DFT results

Q: What does r²SCAN+rVV10 give for Cu3Au-type Cu₃Pt?
A: The theoretical band gap is 0.00 eV.
Experimentally, it has a band gap of 0 eV (ordered L1_2, metallic, no gap).